Calculated properties

Cs$_2$Ir$_9$Al$_7$Sb$_2$ (P4/nmm, No. 129) was studied in r2SCAN+rVV10, where its volume of the unit cell equals 816.4 Å³ and its number of formula units Z equals 2.
Within rev-vdW-DF2, Mo$_2$SSe$_3$ (P2$_1$/m, No. 11) is found to have a cell volume V of 238.7 Å³ and a number of atoms in the cell of 12.
Within SCAN+rVV10, CaLaAuCd (F$\bar{4}$3m, No. 216) is found to have a conventional cell volume of 416.8 Å³ and a number of formula units Z of 4.
Mo3Rh2Ni (P-6m2) was studied in PBEsol, where its cell volume V equals 83.25 Å³ and its number of formula units Z equals 1.
α-BaSn(PO$_4$)$_2$ was studied in r2SCAN, where its volume of the unit cell (Z = 2) equals 341.0 Å³.
CeRhAs (Pnma, No. 62) was studied in vdW-DF2, where its cell volume (12 atoms) equals 273.0 Å³ and its volume per atom equals 22.75 Å³.
Cu2ZnSiTe4 (P1) was studied in PBEsol, where its unit cell volume equals 416.6 Å³ and its number of atoms in the cell equals 16.
half-Heusler MgNiSb was studied in r2SCAN, where its unit cell volume equals 219.4 Å³ and its number of formula units Z equals 4.
Within HSE06, chalcopyrite zinc tin nitride is found to have a volume of the unit cell of 215.5 Å³ and a number of atoms in the cell of 16.
strontium metaphosphate (C2, No. 5) was studied in r2SCAN, where its cell volume (Z = 2) equals 254.9 Å³ and its volume per atom equals 14.16 Å³.
Within PBEsol, barium manganese tetrafluoride (Cmc2$_1$, No. 36) is found to have a conventional cell volume (24 atoms) of 373.9 Å³.
Within SOGGA, TaPdS$_2$ (R$\bar{3}$m, No. 166) is found to have a cell volume V (hexagonal axes) of 202.5 Å³, a number of atoms in the cell of 12 and a volume per atom of 16.87 Å³.
Within PBEsol, Pb$_2$LaNbS$_3$O$_3$ (Pmm2, No. 25) is found to have a volume of the conventional unit cell (10 atoms) of 251.6 Å³ and a volume per atom of 25.16 Å³.
Within PET-MAD-S 1.6+D3(BJ) (machine-learned potential), ZnO (F-43m) is found to have a cell volume V of 93.40 Å³ and a number of formula units Z of 4.
Within HSE12s, Rh$_2$ZnGe (P4/mmm, No. 123) is found to have a unit-cell volume of 53.74 Å³ and a number of formula units Z of 1.
Na$_3$Se$_4$ (P$\bar{6}$m2, No. 187) was studied in r2SCAN+rVV10, where its unit cell volume equals 187.7 Å³, its number of formula units Z equals 1 and its volume per atom equals 26.81 Å³.
Within PBEsol, HgWO4 (I41/a) is found to have a cell volume V of 310.3 Å³, a number of formula units Z of 4 and a volume per atom of 12.93 Å³.
Within PET-MAD-S 1.6 (machine-learned potential), Zr2WAl (P4/mmm) is found to have a cell volume of 77.10 Å³, a number of atoms in the cell of 4 and a volume per atom of 19.28 Å³.
SrCaSn2O6 (P4/mmm) was studied in CHGNet 0.3.0 (machine-learned potential), where its unit cell volume (10 atoms) equals 137.1 Å³.
Within SevenNet-l3i5+D3(BJ) (machine-learned potential), Sc$_2$InGaO$_6$ (R3, No. 146) is found to have a unit-cell volume (hexagonal axes, 30 atoms) of 347.9 Å³ and a volume per atom of 11.60 Å³.
PdTl2 (I4/mcm) was studied in r2SCAN, where its unit cell volume equals 270.4 Å³ and its number of formula units Z equals 4.
MnPd$_4$I (I4/mmm, No. 139) was studied in r2SCAN, where its conventional cell volume equals 450.7 Å³ and its number of formula units Z equals 4.
Within SevenNet-l3i5 (machine-learned potential), Sr$_2$Ni$_2$As$_2$N (C2/m, No. 12) is found to have a unit cell volume (Z = 2) of 278.4 Å³ and a volume per atom of 19.88 Å³.
Within EAM (force field), TaAlCo$_3$Cu (R3m, No. 160) is found to have a unit cell volume (hexagonal axes, 18 atoms) of 238.2 Å³ and a volume per atom of 13.23 Å³.
Within PBE+U, Li2MnN2O8 (P4bm) is found to have a unit cell volume of 292.8 Å³ and a number of atoms in the cell of 26.
TaNb$_4$CN$_4$ (P3m1, No. 156) was studied in PBEsol, where its unit cell volume equals 107.6 Å³ and its number of formula units Z equals 1.
CdGa4Bi4Te (R3m) was studied in HISS, where its unit cell volume (hexagonal axes, Z = 3) equals 958.6 Å³.
CaNiPb (P4/nmm) was studied in HSE06, where its cell volume (6 atoms) equals 142.2 Å³.
Within MACE-MPA-0 (machine-learned potential), K1 Rb1 S4 Sb2 (C2) is found to have a cell volume V of 530.8 Å³ and a number of formula units Z of 2.
Within HSE06, NbVS$_5$ (Pnma, No. 62) is found to have a unit-cell volume of 850.9 Å³ and a number of formula units Z of 4.
SrPbSn (P2/m, No. 10) was studied in r2SCAN+rVV10, where its cell volume V (Z = 2) equals 200.5 Å³ and its volume per atom equals 33.41 Å³.
Within RPBE, Cs$_3$Rb$_5$O$_4$ (R3m, No. 160) is found to have a unit cell volume (hexagonal axes, 36 atoms) of 1421 Å³.